{"formula": "TaAsO5", "sg": "P4/nmm", "xc": "LDA", "unit-cell volume (14 atoms) [Å³]": 173.7, "volume per atom [Å³]": 12.40}
{"formula": "NbTiN2", "sg": "Pmma", "xc": "HSE06", "cell volume (Z = 2) [Å³]": 79.22}
{"formula": "GaPt2Se3", "sg": "P-3m1", "xc": "r²SCAN+rVV10", "conventional cell volume [Å³]": 239.2, "number of atoms in the cell": 12, "volume per atom [Å³]": 19.93}
{"formula": "MgTa2O6", "sg": "P321", "xc": "r2SCAN", "volume of the unit cell (Z = 3) [Å³]": 310.5}
{"formula": "ZrAg3KS4", "sg": "P-43m", "xc": "PBEsol", "unit cell volume [Å³]": 234.9, "number of atoms in the cell": 9}
{"formula": "Cr2GdGe2", "sg": "I4/mmm", "xc": "PBEsol", "volume of the unit cell (10 atoms) [Å³]": 163.7}
{"formula": "CdTl2O2", "sg": "R-3m", "xc": "HSEsol", "unit-cell volume (hexagonal axes) [Å³]": 293.4, "number of atoms in the cell": 15, "volume per atom [Å³]": 19.56}
{"formula": "V3O4", "sg": "C2/c", "xc": "r²SCAN+U", "conventional cell volume [Å³]": 609.8, "number of formula units Z": 8}
{"formula": "Hf5ZrS3", "sg": "R3", "xc": "MS-B86bl", "cell volume (hexagonal axes) [Å³]": 521.9, "number of atoms in the cell": 27}
{"formula": "NiAs-type SnPt", "sg": "P63/mmc", "xc": "r²SCAN+rVV10", "unit-cell volume [Å³]": 80.44, "number of formula units Z": 2}
{"formula": "(CO2)(Cl2O)", "sg": "Amm2", "xc": "optB86b-vdW", "unit cell volume [Å³]": 249.2, "number of formula units Z": 2}
{"formula": "Nb3PS6", "sg": "P21/m", "xc": "GFN1-xTB (tight binding)", "volume of the conventional unit cell [Å³]": 327.1, "number of formula units Z": 2}
{"formula": "As4Se4", "sg": "P21/c", "xc": "r²SCAN+D4", "unit-cell volume [Å³]": 874.6, "number of formula units Z": 4}
{"formula": "Zn2Au2LaCd", "sg": "P-3m1", "xc": "PBEsol", "cell volume V (6 atoms) [Å³]": 120.4, "volume per atom [Å³]": 20.07}
{"formula": "Zr16BaC12O8", "sg": "R-3m", "xc": "r2SCAN", "unit cell volume (hexagonal axes) [Å³]": 1644, "number of formula units Z": 3, "volume per atom [Å³]": 14.81}
{"formula": "PbZnSSe", "sg": "P3m1", "xc": "PET-OMat-S (machine-learned potential)", "volume of the conventional unit cell [Å³]": 228.5, "number of formula units Z": 2}
{"formula": "Os3MnZr2", "sg": "R-3m", "xc": "r2SCAN", "cell volume (hexagonal axes, 18 atoms) [Å³]": 296.6}
{"formula": "calcium molybdate (CaMoO4)", "sg": "P2/c", "xc": "AM05", "volume of the unit cell [Å³]": 153.3, "number of atoms in the cell": 12}
{"formula": "InIrNbLi", "sg": "F-43m", "xc": "r2SCAN", "unit cell volume [Å³]": 253.8, "number of formula units Z": 4, "volume per atom [Å³]": 15.86}
{"formula": "SnRbBr2F", "sg": "P21/m", "xc": "r²SCAN+rVV10", "cell volume V (Z = 2) [Å³]": 281.7, "volume per atom [Å³]": 28.17}
{"formula": "Ca6C3N2", "sg": "Ibca", "xc": "HSE06", "unit cell volume [Å³]": 1693, "number of formula units Z": 8}
{"formula": "wurtzite gallium(III) arsenide", "sg": "P63mc", "xc": "r2SCAN", "cell volume (Z = 2) [Å³]": 91.57}
{"formula": "GaClBrI", "sg": "P21/m", "xc": "HSE06+D3", "unit cell volume (8 atoms) [Å³]": 322.1, "volume per atom [Å³]": 40.27}
{"formula": "ZrCu", "sg": "Cm", "xc": "PBE", "volume of the unit cell [Å³]": 281.9, "number of formula units Z": 8}